{"compound": "cubic TaC", "system": "evaluated at temperature T = 300 K", "method": "r²SCAN", "phonon frequency at which cumulative κ_lat reaches 50% of the total [cm-1]": 117, "phonon frequency at which cumulative κ_lat reaches 90% of the total [cm-1]": 150}
{"compound": "Ba8In8O19", "space_group": "Cm", "system": "CB electrons", "method": "HSE06 + SOC", "thermoelectric power (TEP) at 600 K with doping of 1e+18 per cubic centimetre [uV/K]": -504, "thermoelectric power (TEP) at 600 K with doping of 1e+19 per cubic centimetre [uV/K]": -308, "thermoelectric power (TEP) at 600 K with doping of 1e+20 per cubic centimetre [uV/K]": -132, "thermoelectric power (TEP) at 600 K with doping of 1e+21 per cubic centimetre [uV/K]": -19}
{"compound": "CaZr2Ir2", "space_group": "I4/mmm", "system": "-1.5% (001) biaxial strain", "method": "PET-OMAD-S (machine-learned potential)", "lowest optical phonon frequency at Γ (imaginary shown as negative) [cm-1]": 101.8}
{"compound": "rutile SnO2", "space_group": "P42/mnm", "system": "Al on Sn's site next to Nb on Sn's site", "method": "r²SCAN", "association energy (Al_Sn′ + Nb_Sn^{•} → (Al_Sn-Nb_Sn)^{×}, positive if bound) [eV]": 0.51}
{"compound": "K2PdBrCl3", "space_group": "Amm2", "method": "r2SCAN+rVV10 shifted to the HSE06 gap", "calculated optical absorption onset relative to Eg [eV]": 1.09, "threshold energy for direct absorption of 10 per micrometer [eV]": 4.29, "direct optical absorption coefficient α at λ = 589 nm [per μm]": 0.00, "ideal solar conversion efficiency of a 0.5 micron thick PV cell without phonon-assisted absorption [%]": 1.0}
{"compound": "Mg3PdO2(BO3)2", "space_group": "C2/m", "system": "evaluated at temperature T = 300 K", "method": "r²SCAN", "median heat-carrier speed in the most thermally conductive direction [km/s]": 3.3, "median phonon scattering time for heat-carrying modes in the direction of best heat conduction [ps]": 9.5}
{"compound": "Ba2Sr2Zn3Si5", "space_group": "P-6m2", "method": "r²SCAN", "DOS(EF) [per eV per atom]": 0.29}
{"compound": "La4CS3", "space_group": "P2/c", "method": "r²SCAN", "La 5d orbital occupancy per atom": 1.9, "La 4f orbital occupancy per atom": 0.2, "DOS-weighted average of E − EF over occupied La 4f states [eV]": -2.50, "C 2p orbital occupancy per atom": 3.2, "DOS-weighted average of E − EF over occupied C 2p states [eV]": -1.59, "S 3p orbital occupancy per atom": 4.6}
{"compound": "KRbLaYS4", "space_group": "P2/m", "method": "HSE06", "ΔHf [eV/atom]": -2.08}
{"compound": "CsRuTeO6", "space_group": "Imma", "method": "r²SCAN", "Cs-site Vzz [×10²¹ V/m²]": -1.81, "Cs quadrupolar asymmetry parameter ηQ": 0.95, "Cs NQCC (absolute value) [MHz]": 0.150, "highest nuclear quadrupole resonance frequency of cesium [MHz]": 0.029, "Ru-site Vzz [×10²¹ V/m²]": -8.13, "Ru quadrupolar asymmetry parameter ηQ": 0.19}
{"compound": "CsAlSe2", "space_group": "C2/c", "method": "r²SCAN", "density [g/cm^3]": 3.790, "mean NN distance [Å]": 2.747, "lattice parameter a [Å]": 7.806, "b [Å]": 12.78, "c-axis length [Å]": 6.051, "conventional unit cell angle β [°]": 112.7}
{"compound": "AgZnSb", "space_group": "C2/m", "method": "r²SCAN", "Ag 4d orbital occupancy per atom": 9.9, "DOS-weighted average of E − EF over occupied Ag 4d states [eV]": -5.02, "Zn 3d orbital occupancy per atom": 10, "DOS-weighted average of E − EF over occupied Zn 3d states [eV]": -7.81, "Sb 5s orbital occupancy per atom": 1.8, "DOS-weighted average of E − EF over occupied Sb 5s states [eV]": -9.61}